First-principles data

Formula, Symmetry, Method, Result
CaWN2, P63/mmc, r2SCAN+rVV10, volume of the conventional unit cell 89.12 Å³; number of formula units Z 2
strontium cerium nickel oxide SrCeNiO₄, I4mm, SevenNet-l3i5 (machine-learned potential), cell volume V 186.1 Å³; number of atoms in the cell 14
GeSi₇, R3, vdW-DF2, unit-cell volume (hexagonal axes) 489.1 Å³; number of formula units Z 3
CSe₂, Cmce, DFT (LDA), volume of the conventional unit cell (12 atoms) 289.0 Å³; volume per atom 24.09 Å³
F₆KP, R3̄, DFT-r2SCAN, unit cell volume (hexagonal axes) 310.9 Å³; number of atoms in the cell 24
In₂SSe₂, I4₁md, DFT-PBEsol, cell volume V (Z = 4) 663.3 Å³
CsInS₄Si, I222, DFT-r2SCAN, volume of the unit cell 456.4 Å³; number of formula units Z 2
Zr-Zn-Pb compound Zr₅ZnPb₃, P6₃/mcm, DFT-r2SCAN, unit cell volume 396.5 Å³; number of formula units Z 2
V-Rh-Pt compound V₃Rh₃Pt₂, Immm, DFT-r2SCAN, volume of the unit cell 222.1 Å³; number of atoms in the cell 16
strontium silver sulfide SrAg₂S₂, C2/c, SevenNet-l3i5 (machine-learned potential), cell volume 466.8 Å³; number of atoms in the cell 20; volume per atom 23.34 Å³
Mg-Ir compound MgIr₃, Imm2, vdW-DF-cx, conventional cell volume (Z = 2) 115.2 Å³; volume per atom 14.40 Å³
PtCo3Si4, R3, MACE-MPA-0 (machine-learned potential), unit-cell volume (hexagonal axes) 280.9 Å³; number of atoms in the cell 24